First-principles data

* Ti3CaO7 (No. 62): r2SCAN isochoric specific heat at 298 K 0.682 J/(g K)
* SrCrO4 (I41/a): r2SCAN isochoric specific heat at 298 K 0.543 J/(g K)
* indium(III) sulfide (In2S3) (No. 148): r2SCAN isochoric specific heat at 298 K 0.354 J/(g K)
* Ba4MgC4N8F2 (No. 14): r2SCAN isochoric specific heat at 298 K 0.450 J/(g K)
* Sr6TeSe3S2 (No. 12): r²SCAN+rVV10 isochoric specific heat at 298 K 0.303 J/(g K)
* ordered Hg0.5Cd0.5Te (No. 31): r²SCAN+rVV10 isochoric specific heat at 298 K 0.172 J/(g K)
* YAgTe2 (P3m1): r²SCAN+rVV10 isochoric specific heat at 298 K 0.216 J/(g K)
* CaLaAlO4 (I4mm): r2SCAN isochoric specific heat at 298 K 0.504 J/(g K)
* NaBaZrF7 (Pnma): r2SCAN isochoric specific heat at 298 K 0.561 J/(g K)
* Mn2GeS4 (No. 62): r2SCAN isochoric specific heat at 298 K 0.510 J/(g K)
* lanthanum zirconate (La2Zr2O7) (No. 12): r2SCAN isochoric specific heat at 298 K 0.387 J/(g K)
* Co(C10H8N2)(C2O4) (No. 5): r²SCAN+rVV10 isochoric specific heat at 298 K 0.891 J/(g K)